DFT results

- ScGa4N5 (space group I-4m2, tetragonal): DFT (PBEsol) conventional cell volume 238.4 Å³, number of atoms in the cell 20, volume per atom 11.92 Å³
- Mg7Sn (space group Fm-3m, cubic): r2SCAN meta-GGA unit cell volume 723.5 Å³, number of formula units Z 4
- SnC (space group P4_2/mnm, tetragonal): DFT (PBEsol) volume of the conventional unit cell 133.7 Å³, number of atoms in the cell 8
- InSb3N2As2 (space group P3m1, trigonal): r2SCAN-L cell volume 214.2 Å³, number of formula units Z 1
- monoclinic NaOH: DFT (PBEsol) volume of the unit cell (6 atoms) 62.85 Å³
- TiNb2Sb (space group Ama2, orthorhombic): r2SCAN meta-GGA unit-cell volume (Z = 4) 290.2 Å³
- Hf2Ir2CoNiAl2 (space group P-4m2, tetragonal): DFT (PBEsol) unit cell volume (Z = 1) 116.5 Å³
- PdBiSb (space group P4/nmm, tetragonal): r2SCAN+rVV10 unit cell volume 148.3 Å³, number of atoms in the cell 6